First-principles data

Crystal, Space group, Case, Method, Electron work function [eV]
ZnLa3N, "R-3c, no. 167", "(0001) surface plane, N-terminated, with La3Zn beneath", r2SCAN+rVV10, 3.16
Ga3Ta, "I4/mmm, no. 139", "(001) surface plane, terminated by 2 Ga, with TaGa beneath", r2SCAN, 4.59
V4Ba12O19, "C2/m, no. 12", "(111) surface plane, O-terminated, with 2 O beneath", r2SCAN, 1.71
AlAg2Ba, "R-3m, no. 166", "(10-10) surface plane, 7.9 Å thick film", r2SCAN+D3(BJ), 3.45
Rh7Mg4P6, "Im-3m, no. 229", "(111) surface plane, terminated by 3 P, with Mg4Rh6 beneath", r2SCAN, 4.44
PtCu3Be4, I4/mmm, (100) surface, r2SCAN, 5.10
ZrHfN2, "P63/mmc, no. 194", "(11-20) surface plane, 7.9 Å thick film", PBEsol, 3.40
Pd2BaSbP, "I4/mmm, no. 139", "(101) surface plane, terminated by a half layer of Pd, with Ba beneath", r2SCAN, 3.05
Nb2GaC (niobium gallium carbide), "R3m, no. 160", "(0001) surface plane, Ga-terminated, with Nb and C beneath", r2SCAN, 4.27
AuLiSb, "F-43m, no. 216", "(311) surface plane, terminated by a half layer of Sb, with Li beneath", r2SCAN, 4.06
Co3Y2Si5, "C2/c, no. 15", (11-1) surface plane, r2SCAN, 4.01
Cu5AgCo, "R3m, no. 160", "(11-20) surface plane, 6.5 Å thick film", r2SCAN, 4.30